Computed values

[DFT (PBEsol)] CdCuSSe in #160: unit cell volume (hexagonal axes) = 213.4 Å³, number of atoms in the cell = 12
[r2SCAN meta-GGA] Li-Fe-Pd compound LiFe₂Pd₂ in #139: unit cell volume (Z = 2) = 131.0 Å³
[DFT (PBEsol)] La-Fe-Co compound LaFeCo in #74 (remark: doubtful: it relaxed to a cell whose proportions differ from the given one's by over 8%): unit cell volume (Z = 4) = 189.3 Å³
[optPBE-vdW] Pd-In-Sn compound Pd₉InSn₂ in #164: unit cell volume = 200.1 Å³, number of formula units Z = 1
[r2SCAN+rVV10] PbGeTe₂ in #160: unit cell volume (hexagonal axes) = 365.4 Å³, number of atoms in the cell = 12
[r2SCAN meta-GGA] Hg₄ZnSeTe₄ in #160: unit cell volume (hexagonal axes) = 988.5 Å³, number of formula units Z = 3
[PW91] GePb₇ in #215: unit cell volume = 328.5 Å³, number of atoms in the cell = 8
[r2SCAN meta-GGA] Fe3Co3Ni in I4mm: unit cell volume (Z = 2) = 157.2 Å³
[DFT (PBEsol)] Li-Nb-Ir-In compound LiNbIrIn in #216: unit cell volume (Z = 4) = 249.2 Å³
[r2SCAN+rVV10] promethium tantalum bromide PmTaBr₈ in #14: unit cell volume (40 atoms) = 1261 Å³
[GFN1-xTB (tight binding)] Sn₂GeSi in #25: unit cell volume (4 atoms) = 110.5 Å³, volume per atom = 27.63 Å³
[BLYP] WAl5 in P6322: unit cell volume = 191.8 Å³, number of atoms in the cell = 12, volume per atom = 15.99 Å³
[r2SCAN meta-GGA] lithium radium chloride LiRaCl₃ in #167: unit cell volume (hexagonal axes, Z = 6) = 731.4 Å³
[r2SCAN meta-GGA] CrCu3Te4 in P-43m: unit cell volume = 208.6 Å³, number of formula units Z = 1
[DFT (PBEsol)] Hg₂Be₃Se₃Te₂ in #8: unit cell volume = 463.1 Å³, number of atoms in the cell = 20
[LAK] Zn₃BeN₂O in #123: unit cell volume = 73.25 Å³, number of atoms in the cell = 7, volume per atom = 10.46 Å³